According to DFT-PBE, cubic Cs₂TlBi (Fm-3m) has a total magnetic moment of 0.00 μB per formula unit.

According to r2SCAN+rVV10, rhombohedral LiBiO₃ (R-3) has a total magnetic moment of 0.00 μB per formula unit.

According to DFT-r2SCAN, L12 Pt₃Pb (Pm-3m) has a total magnetic moment of 0.00 μB per formula unit.

According to PBEsol+U, tetragonal Hf₂TiVO₈ (P-42m) (remark: another spin order may be lower) has a total magnetic moment of 1.00 μB per formula unit.